Calculated properties

- BaNi2SiP3 in P42/mmc: DFT (r2SCAN) magnetic moment 0.00 μB per formula unit
- Sm3Au3Sb4 in I-43d: r2SCAN+rVV10 (remark: 4f moments left out) total magnetic moment 0.00 μB per formula unit
- Li3MgF2 in R-3m: r2SCAN+rVV10 total magnetic moment 0.00 μB/formula unit
- Na5Zr2F13 in C2/m: r2SCAN0 total magnetic moment per formula unit 0.00 μB
- Ca4LaRu in C2/c: DFT (r2SCAN) magnetic moment 0.00 μB per formula unit
- KPu2Cl6 in P-31m: r2SCAN+rVV10 total magnetic moment 11.00 μB per formula unit
- ilmenite-type LiAsO3 in R-3: optB86b-vdW net magnetic moment 0.00 μB/formula unit
- Tl2CuNiF6 in P4/mmm: r2SCAN+U net magnetisation per formula unit 0.00 Bohr magnetons
- BaScRhO6 in P-31c: DFT (r2SCAN) (remark: another spin order may be lower) net moment per formula unit 2.02 μB
- TaCo2 in Fd-3m: HISS magnetic moment per formula unit 2.31 μB
- LaFeNi8Ge4 in Fmm2: DFT (PBE) (remark: other calculations of this phase find no net moment) magnetic moment 2.23 μB per formula unit
- MnNbI6 in P-31m: DFT-LDA net moment per formula unit 4.02 μB
- CaFe4(AsO4)2(SO4)4 in P-1: r2SCAN+rVV10 total magnetic moment 0.00 μB per formula unit
- Co3ZnN in Pm-3m: DFT (r2SCAN) total magnetic moment per formula unit 3.66 μB
- Zr3Fe2In3 in P-62m: DFT (r2SCAN) magnetic moment 2.46 μB per formula unit
- HfCoSi2 in Immm: DFT (PBE) magnetic moment 0.00 μB per formula unit